At the r²SCAN+rVV10 level, CsAuSiS3 [C2/m] shows an E(VB) − E(VB−1) of 0.24 eV. According to DFT-r2SCAN, barium lutetium bismuth oxide (Ba2LuBiO6) [R-3] has an E(VB) − E(VB−1) of 0.00 eV.